Computed values

| formula | space group | method | transition temperature Tc calculated with μ* set to 0.10 [K] | transition temperature Tc calculated with μ* set to 0.16 [K] |
|---|---|---|---|---|
| tetragonal Ta4CuGe | I422, no. 97 | DFT-r2SCAN | 1.2 | 0.25 |
| tetragonal Pt5InAs | P4/mmm, no. 123 | PBEsol + SOC | 0.00 | 0.00 |